Calculated properties

[DFT-PBEsol] Co20Al3B6 (Fm-3m): total magnetic moment per formula unit = 17.27 μB
[r2SCAN+U] O7 Ru1 Sr3 Ti1 (I4mm) (remark: the magnetic order is undecided): net magnetic moment = 2.00 μB per formula unit
[DFT-r2SCAN] Ba1 H1 Mo3 O1 S3 (P21/m): magnetic moment per formula unit = 0.00 μB
[DFT-r2SCAN] B1 In2 Mn6 (P-3m1): total spin moment per formula unit = 0.00 μB
[DFT-r2SCAN] Na1 Pb1 (P4/mmm): net moment = 0.00 μB/formula unit
[DFT-r2SCAN] Ga1 Mg2 Ru5 Si2 (P4/mbm): magnetic moment = 2.10 μB/formula unit
[DFT-r2SCAN] Cu3 Mg1 S8 (P21): magnetic moment per formula unit = 0.00 μB
[DFT-PBEsol] NbGeAs (P4/nmm): total spin moment = 0.00 μB per formula unit
[DFT-r2SCAN] Be2 Ni1 Sc1 (R-3m): total spin moment = 0.00 μB/formula unit
[DFT-PBEsol] C18 Hf36 Si17 Sn1 (P-6m2): magnetic moment = 0.00 μB/formula unit
[DFT-r2SCAN] Ba3LaSi4 (Pmm2) (remark: the magnetic order is undecided): magnetic moment per formula unit = 0.63 μB
[DFT-PBEsol] rock-salt PuS: total spin moment per formula unit = 5.48 μB